Simulation summary

Crystal; Symmetry; Case; Functional; Calculated smallest direct gap [eV]
Li4H16Sb3PC4O12; P1; lattice parameters set to Li4H16As3PC4O12 values; optPBE-vdW; 3.536